Computed values

| crystal | space group | functional | result |
|---|---|---|---|
| Zr3Pd4Bi4 | I-42m | hybrid DFT (HSE06) | cell volume V (22 atoms) 527.8 Å³; volume per atom 23.99 Å³ |
| Ga2Al5As5Bi2 | R3m | DFT (r2SCAN) | cell volume V (hexagonal axes, Z = 3) 1060 Å³ |
| Sr3Zn6Ga3PbGe2 | Fmm2 | DFT-PBEsol | cell volume V 1234 Å³; number of formula units Z 4 |
| Hf2Ti2BiSb | I4mm | OFR2 | cell volume V (12 atoms) 244.2 Å³ |
| EuFCl | P4/nmm | MACE-MPA-0 (machine-learned potential) | cell volume V 114.5 Å³; number of formula units Z 2 |
| Pt2BiSn | P-6m2 | DFT-PBEsol | cell volume V 85.15 Å³; number of atoms in the cell 4 |
| Ba3YFe2O9 | P3m1 | r2SCAN+U | cell volume V 421.8 Å³; number of atoms in the cell 30 |
| AuCoAs2 | P-3m1 | LAK | cell volume V (Z = 1) 69.99 Å³ |
| TiMo3Ge8 | Pm | PET-MAD-S 1.6 (machine-learned potential) | cell volume V (Z = 1) 189.4 Å³ |
| Mg2CdHgTe4 | P3m1 | hybrid DFT (HSE06) | cell volume V 276.7 Å³; number of formula units Z 1 |
| face-centered cubic rhodium metal | - | PET-OMat-S (machine-learned potential) | cell volume V 56.16 Å³; number of atoms in the cell 4 |
| C22H24S2 | P-1 | HSE06+D3 | cell volume V 449.7 Å³; number of formula units Z 1; volume per atom 9.368 Å³ |
| LiSnSe2 | R-3m | r2SCAN+rVV10 | cell volume V (hexagonal axes) 262.1 Å³; number of atoms in the cell 12 |
| LaOs2 | P63/mmc | MS2 | cell volume V 223.8 Å³; number of atoms in the cell 12; volume per atom 18.65 Å³ |
| Gd2HfO5 | Cmcm | DFT (r2SCAN) | cell volume V 512.6 Å³; number of formula units Z 4; volume per atom 16.02 Å³ |
| Co3Au | Pm-3m | DFT-PBEsol | cell volume V (4 atoms) 48.30 Å³ |